Simulation summary

crystal & symmetry & functional & remark & top optical phonon [cm-1] \\
\hline
PdFeO2 & R-3m & PET-OMat-S (machine-learned potential) & without LO-TO splitting & 645 \\